| Formula | Symmetry | Theory | ε″ (interband, 3 eV) | ε″ (interband, 5 eV) |
|---|---|---|---|---|
| La6RhPt5 | C2/m | r²SCAN | 14 | 8.0 |